With r²SCAN, we obtain for Hf2CuAg [#99] a convex hull distance ΔE_hull of 30 meV atom⁻¹, a cohesive energy of the solid of 4.99 eV per atom, a total density of states (TDOS) at EF of 0.53 per eV per atom, a band-structure Sommerfeld coefficient γ_band of 5.00 mJ/(mol K²), a theoretical density of 12.18 g/cm3 and a formation enthalpy with spin-orbit coupling of -0.116 eV per atom.
With r2SCAN, harmonic, we obtain for ZrRu3C [Pm-3m] an upper-to-lower edge frequency ratio of the lowest phonon band gap (r2SCAN, 1 if no gap) of 1.39, a vibrational zero-point energy at the r²SCAN level of 48.4 meV atom⁻¹ and a lattice vibrational entropy (r2SCAN, T = 298 K) of 129.5 J/(mol K).
Calculations on Hf3TaFe4 [#123] with r²SCAN yield a convex hull distance ΔE_hull of 81 meV atom⁻¹, a cohesive energy of the solid of 5.83 eV per atom, a total density of states (TDOS) at EF of 0.45 per eV per atom, a band-structure Sommerfeld coefficient γ_band of 8.48 mJ/(mol K²), a theoretical density of 12.87 g/cm3 and a formation enthalpy with spin-orbit coupling of -0.126 eV per atom.
Calculations on TiTaW2 [F-43m] with PET-OMAD-S (machine-learned potential) yield a softest optical mode frequency at q = 0 (negative if unstable) of 129.4 1/cm, an αV/3 (300 K) of 6.423 ppm/K, a mode-averaged Grüneisen parameter at T = 300 K of 1.642, an isobaric heat capacity at 300 K of 95.64 J/(mol K) and a third-law entropy at 298.15 K of 139.80 J/(mol K).